Task: estimate the HSE12 result for the (001) AuFeSb4 surface (P2_1/c) (film 12.9 angstroms in thickness).
Answer: surface ionization energy 4.27 eV

Q: What does r2SCAN give for AgMnSe4Sn (Imma) (T/K = 300) (remark: metallic, and in good metals electrons carry most of the heat; the lattice part leaves out scattering by electrons, so may be too high)?
A: The lattice thermal conductivity (a) is 1.6 W/(m K), the lattice thermal conductivity (b) is 2.1 W/(m K) and the lattice thermal conductivity (c) is 1.6 W/(m K).

Task: estimate the r2SCAN result for BaGeHgSr (Imma).
Answer: density 6.22 g/cm³, energy above competing phases 42 meV/atom, cohesive energy 2.66 eV/atom and states at Fermi level 0.45 per eV per atom

Q: What does r2SCAN give for Al3BeFe2 (Fd-3m)?
A: The shear modulus is 78 GPa and the Young's modulus is 192 GPa.

Q: What does r2SCAN give for Cr4MnS8Zn (F-43m) (T/K = 300)?
A: The frequency below which heat is carried in 100 nm grains (50%) is 83 cm-1 and the frequency below which heat is carried in 100 nm grains (90%) is 194 cm-1.

Q: What does r2SCAN+rVV10 give for a BaHCl(101) (P4/nmm)/BaCu2O2(112) (I4_1/amd) junction?
A: The work of separation is 0.896 J/m², the shortest distance across is 1.77 Å and the interface dipole is -0.226 eV.

Task: estimate the r2SCAN result for ordered Mg0.125Zn0.875O (P3m1) (biaxially strained by +1.5% in the (0001) plane) (remark: without LO-TO splitting).
Answer: highest zone-center phonon frequency 543 cm⁻¹

Q: What does r2SCAN+rVV10 give for C6H9Cl3O (P2_1/c)?
A: The electron mass (along b) is 4.2 m_e, the electron mass (at 3° from a) is 18 m_e and the electron mass (at 3° from the normal to the ab plane) is 47 m_e.

Task: estimate the HSE06 result for NaYCoCl6 (P-31c).
Answer: sizes of the largest moments within atomic spheres (Co) 2.70 μB

Task: estimate the r2SCAN+rVV10 result for FO3PSn (P2_1/c).
Answer: elastic constant (C46) 1.7 GPa

Task: estimate the vdW-DF2 result for HfS4Se2Zr2 (Cm) (with the lattice vectors of Zr2TiS4Se2).
Answer: computed smallest direct gap 0.860 eV

Task: estimate the HSE06 result for Ca2InPSb (P2_1/m).
Answer: computed band gap with spin-orbit coupling 0.00 eV

Task: estimate the r2SCAN+U result for CrO4Sn (P2_1/c) (T/K = 600).
Answer: frequency below which heat is carried in 100 nm grains (50%) 102 cm-1 and frequency below which heat is carried in 100 nm grains (90%) 313 cm-1

Task: estimate the r2SCAN result for CdCu2SSeSnTe2 (Cm).
Answer: formation energy -0.36 eV per atom

Q: What does r2SCAN give for Ni3Rh2Y (Cmmm)?
A: The bulk modulus is 184 GPa.

Q: What does r2SCAN give for C2Ge2NbTi3 (P3m1)?
A: The resistivity times mean free path along worst axis is 21.6 ×10⁻¹⁶ Ω m².